We ran DFT (r2SCAN) on Ca2Au3Ga (Cm, No. 8) and found that its average QTAIM charge of Ca is 1.44 e, its average QTAIM charge of Au is -1.00 e and its average QTAIM charge of Ga is 0.13 e.
We ran DFT (r2SCAN) on GdFe3Al2 (P6/mmm) and found that its bulk modulus is 106 GPa.
We ran DFT (r2SCAN) on LaAg3Si2 (C2/m, No. 12) and found that its 5d orbital population per La atom (occupied states) is 2.2, its occupied La 5d band center relative to the Fermi level is -2.35 eV, its 4f orbital population per La atom (occupied states) is 0.2, its occupied La 4f band center relative to the Fermi level is -1.68 eV, its 4d orbital population per Ag atom (occupied states) is 9.8 and its occupied Ag 4d band center relative to the Fermi level is -5.16 eV.
We ran r²SCAN+rVV10 on TaNiS3 (P21/m, No. 11) and found that its worst-axis resistivity scaling figure of merit ρ_0 × λ is 61.1 ×10⁻¹⁶ Ω m².
When cubic potassium hexabromotellurate (Fm-3m, No. 225) is calculated with r²SCAN+rVV10, the average atomic basin volume of potassium from Bader analysis is 24.5 Å³, the average atomic basin volume of tellurium from Bader analysis is 19.0 Å³ and the average atomic basin volume of bromine from Bader analysis is 38.6 Å³.
We ran DFT (r2SCAN) on NaPbCoH6 (F-43m, No. 216) and found that its V/N is 10.4 Å^3/atom.
We ran DFT (r2SCAN) on Sr2PBr (I41/amd, No. 141) and found that its conduction-band effective mass is 0.40 mₑ.
We ran DFT (PBEsol) on TaZn2Sb (I-4m2) and found that its wavenumber of the lowest-lying optical phonon at the Brillouin zone centre (negative if imaginary) is 108.8 cm-1, its phonon contribution to the basal-plane electrical resistivity at 300 K is 25.48 micro-ohm cm, its c-axis ρ_e-ph at 300 K is 48.41 micro-ohm cm, its λ_ep is 0.201 and its 300 K electron mean free path is 15.26 nm.
When MgZn2Ga3 (Cmmm, No. 65) is calculated with DFT (r2SCAN), the 3d-projected local density of states at the Fermi level per eV per zinc atom is 0.011, the 4s-projected local density of states at the Fermi level per eV per gallium atom is 0.10 and the 4p-projected local density of states at the Fermi level per eV per gallium atom is 0.32.
We ran DFT (r2SCAN) on SrLaMg2Rh (P4/mmm, No. 123) and found that its spectral position of the reflectivity minimum is 450 nm and its dip reflectance is 41 %.
We ran r²SCAN with HSE06 band edges on Dy-site Ni in DyPS₄ (No. 142) (site 8a at 0 0.25 0.38, in the growth that favours it most) and found that its defect formation energy at the valence band maximum (q = +3) is 1.05 eV, its defect formation energy at the valence band maximum (q = +2) is 0.79 eV, its defect formation energy at the valence band maximum (q = +1) is 1.13 eV, its defect formation energy at the valence band maximum (q = 0) is 1.59 eV, its defect formation energy at the valence band maximum (q = -1) is 2.78 eV and its defect formation energy at the valence band maximum (q = -2) is 4.98 eV.
When RuIr2Zn6Pd3 (Cmmm, No. 65) is calculated with DFT (PBEsol), the polycrystalline transverse sound velocity is 2.420 km s⁻¹ and the Debye temperature (elastic) is 339.8 K.
When Fe3Rh12Pt (P4/mmm, No. 123) is calculated with DFT (r2SCAN), the total magnetic moment per atom is 0.00 Bohr magnetons per atom.
When ZnSn(BO3)2 (R-3, No. 148) (300 K) is calculated with DFT (r2SCAN), the median heat-carrier MFP is 40 nm, the median speed of heat-carrying phonons is 3.8 km s⁻¹ and the median lifetime of heat-carrying phonons is 9.1 ps.
We ran r²SCAN+rVV10 on C22H24CuN4O4 (P-1) and found that its NN N–H separation is 1.03 Å, its NN H–C separation is 1.08 Å, its NN C–O separation is 1.25 Å, its NN N–C separation is 1.32 Å and its NN N–Cu separation is 1.95 Å.
When PaCoAl (P-62m) is calculated with DFT (r2SCAN), the Fermi-level density of states is 0.57 per eV per atom.
We ran r²SCAN with HSE06 band edges on O on the Cl site (O(Cl)) in cubic antiperovskite Na3OCl (optimal growth conditions for forming the defect) and found that its midgap formation energy is 0.83 eV.
When Ca2Ir4GeAs3 (P-4m2) is calculated with DFT (r2SCAN), the spectral width of the hyperbolic regime is 0.00 eV and the absorptive part ε_2 of the interband dielectric function averaged from 800 to 2500 nm is 36.
When RbHgInF6 (P312, No. 149) is calculated with HSE06+BSE, the binding energy of the lowest zero-momentum exciton is 2.053 eV, the energy of the first bright exciton is 2.960 eV and the refractive index at 589 nm including excitonic effects is 1.583.
When body-centered cubic vanadium (partner: Mg(0001), face: (1 1 0)) is calculated with DFT (PBEsol), the interfacial work of adhesion W_a to (0001)-oriented magnesium, computed with the PBEsol functional is 2.31 J m-2.
We ran DFT (r2SCAN) on Sr2NiAs3 (Fmmm, No. 69) and found that its formation energy per atom is -0.87 eV per atom.
When Ir3Zn (Imm2, No. 44) is calculated with DFT (r2SCAN), the Im ε_inter at ħω = 0.5 eV is 61, the Im ε_inter at ħω = 0.75 eV is 60, the Im ε_inter at ħω = 1 eV is 53, the Im ε_inter at ħω = 1.25 eV is 50, the Im ε_inter at ħω = 1.5 eV is 48 and the Im ε_inter at ħω = 2 eV is 32.
When SrVP2O8 (C2/m, No. 12) is calculated with DFT (r2SCAN), the wavenumber of the lowest-lying optical phonon at the Brillouin zone centre (negative if imaginary) is 41.28 cm-1.
When a S-on-F substitution (S(F)) in yttrium oxyfluoride (P21/c, No. 14) is calculated with r²SCAN with HSE06 band edges (remark: further charges may be stable), the FWHM at 300 K of the luminescence from electron capture by a centre of charge 0 is 0.71 eV.
When MgTe2O5(010) (Pbcn) on a RbErS2(0001) (R-3m) substrate is calculated with r²SCAN+rVV10, the work of separation is 0.217 J m-2, the closest atomic contact across the interface is 2.90 Å and the interfacial dipole is 1.74 eV.
We ran r²SCAN+rVV10 and r²SCAN on SbS2 (C2/m) and found that its wavenumber ν̃ of the most intense IR line is 45 cm-1, its integrated IR intensity (strongest peak) is 941 km/mol, its sum of IR intensities is 1718 km/mol and its largest ω_LO among the polar modes is 343 cm-1.
When the (100) face of MgAlO(PO4) (P21/c, No. 14) (Mg termination above O) is calculated with DFT (r2SCAN), the filled surface-state position with respect to the VB maximum is 1.14 eV, the lowest empty surface level below the bottom of the conduction band is 0.40 eV and the directionally averaged tensile surface stress is -0.7 N/m.
We ran DFT (PBEsol) on Pb2Zn2Se3Te (Cm) and found that its formation energy per atom is -0.44 eV per atom.
When Pd2AuIn2 (P3m1, No. 156) is calculated with DFT (PBEsol), the average DOS within approximately ±0.2 eV of the Fermi level is 0.391 states/eV per atom, the shear modulus (VRH average) is 27.23 GPa, the polycrystalline Young's modulus (Hill) is 76.11 GPa, the C11 is 168.5 GPa, the C12 is 111.6 GPa and the C13 is 77.20 GPa.
When Eu4AsSe3 (I4/mmm, No. 139) is calculated with r²SCAN+rVV10, the spectral position of the reflectivity minimum is 690 nm and the dip reflectance is 20 %.
We ran DFT (r2SCAN) on Ag4Ga3Al (C2/m) and found that its bulk modulus is 87 GPa.
We ran DFT (r2SCAN) on La3OsO7 (Cmcm) and found that its 5d orbital population per La atom (occupied states) is 1.1, its occupied La 5d band centre relative to the VBM is -3.27 eV, its 4f orbital population per La atom (occupied states) is 0.2, its occupied La 4f band centre relative to the VBM is -2.26 eV, its 5d orbital population per Os atom (occupied states) is 5.3 and its occupied Os 5d band centre relative to the VBM is -4.16 eV.